1. PbVO5SeF (Pbca, No. 61): DFT-r2SCAN unit cell volume 1043 Å³, number of atoms in the cell 72